At the PBE0 level, Rb2BeSiO4 [F-43m] shows a conventional cell volume of 431.4 Å³, a number of formula units Z of 4 and a volume per atom of 13.48 Å³.
According to DFT (r2SCAN), orthorhombic AgAuCuSbS4 [P222] has a conventional cell volume of 226.9 Å³ and a number of atoms in the cell of 8.
According to DFT (LDA), triclinic C18H12AgS12 [P-1] has a conventional cell volume of 497.0 Å³ and a number of atoms in the cell of 43.
According to DFT (r2SCAN), orthorhombic lanthanum yttrium sulfide [Fddd] has a conventional cell volume (Z = 16) of 2291 Å³.
According to PET-OMat-S (machine-learned potential), Nb4Mo [P-1] has a conventional cell volume (Z = 1) of 88.67 Å³.
At the DFT (PBEsol) level, monoclinic Zn3HgSe4 [Pm] shows a conventional cell volume of 191.4 Å³ and a number of formula units Z of 1.
At the DFT (LDA) level, trigonal SrLa2Se3 [P-3m1] shows a conventional cell volume (6 atoms) of 164.1 Å³ and a volume per atom of 27.36 Å³.
According to PET-OMat-S (machine-learned potential), orthorhombic In2TlGaTe4 [I222] has a conventional cell volume (Z = 2) of 530.0 Å³ and a volume per atom of 33.12 Å³.